When SiGe in No. 12 is calculated with DFT-PBE, the cell volume is 352.6 Å³ and the number of formula units Z is 8.
We ran DFT-HSE06 on IrCo2AlGa2 in No. 107 (remark: doubtful) and found that its volume of the unit cell is 304.6 Å³, its number of formula units Z is 4 and its volume per atom is 12.69 Å³.
When Pt2Co2GeSi3 in No. 6 is calculated with DFT-PBEsol, the volume of the unit cell (8 atoms) is 107.4 Å³.
When CsYMnSe3 in No. 63 is calculated with DFT-r2SCAN, the unit-cell volume is 747.6 Å³, the number of formula units Z is 4 and the volume per atom is 31.15 Å³.
We ran r2SCAN+U on zinc manganese oxide in No. 88 and found that its unit cell volume (28 atoms) is 300.2 Å³.
We ran SevenNet-0 (machine-learned potential) on LaBiAl2O6 in No. 123 and found that its volume of the unit cell (Z = 1) is 109.4 Å³ and its volume per atom is 10.94 Å³.
When Cu2HgSnTe2S2 in C2 is calculated with r2SCAN+rVV10, the unit cell volume (16 atoms) is 401.4 Å³.
When gadolinium(III) hydride in No. 194 is calculated with DFT-r2SCAN, the cell volume is 80.13 Å³ and the number of atoms in the cell is 8.
When AgSbAs2 in No. 122 is calculated with DFT-HSE06, the cell volume is 438.2 Å³ and the number of formula units Z is 4.
We ran DFT (LDA) on Ag2HgSnS3Se in No. 8 and found that its unit-cell volume (Z = 2) is 384.3 Å³.
When Ca3Ga4Sn2 in No. 12 is calculated with PET-OMat-S (machine-learned potential), the unit cell volume (18 atoms) is 451.3 Å³.
When titanium(IV) oxide in No. 227 is calculated with GFN1-xTB (tight binding), the unit cell volume (24 atoms) is 508.5 Å³ and the volume per atom is 21.19 Å³.
We ran PET-MAD-S 1.6 (machine-learned potential) on D022 titanium trialuminide in No. 139 and found that its unit cell volume (Z = 2) is 125.2 Å³.
When montroydite (HgO) in Pnma is calculated with rev-vdW-DF2, the unit cell volume (8 atoms) is 133.3 Å³.
When C8H6N2O2S4 in No. 2 is calculated with rVV10, the cell volume V (Z = 1) is 267.4 Å³.
When BaNiRhP2 in I-4m2 is calculated with DFT (LDA), the unit-cell volume (10 atoms) is 181.4 Å³ and the volume per atom is 18.14 Å³.
When InNbC2 in No. 186 is calculated with DFT-PBE, the unit cell volume is 125.1 Å³ and the number of formula units Z is 2.
When LiVI3 in P63/mmc is calculated with DFT-r2SCAN (remark: not the ground state), the volume of the unit cell (Z = 2) is 372.6 Å³.
We ran BEEF-vdW on Cr3In in Pm-3n and found that its volume of the unit cell (Z = 2) is 110.7 Å³ and its volume per atom is 13.84 Å³.
When CGe2Si5 in No. 156 is calculated with GFN1-xTB (tight binding), the unit cell volume (Z = 1) is 161.7 Å³.
We ran r2SCAN+rVV10 on kesterite-type CNTS and found that its conventional cell volume (Z = 2) is 300.6 Å³.
We ran DFT (LDA) on Pd6AgAu3Sn2 in Cm and found that its volume of the conventional unit cell (Z = 2) is 378.7 Å³ and its volume per atom is 15.78 Å³.
We ran DFT (LDA) on Si5C4Ge in No. 160 and found that its cell volume V (hexagonal axes) is 361.1 Å³, its number of atoms in the cell is 30 and its volume per atom is 12.04 Å³.
When MgSn2P2 in No. 36 is calculated with DFT-PBEsol, the unit cell volume (Z = 4) is 477.1 Å³.